Cs2AsP2 [#69]; the study of doping limits (r²SCAN+rVV10, against HSE06's band edges); E_pin(p-type) − E_VBM: -0.55 eV; n-type doping limit below the CBM: -0.42 eV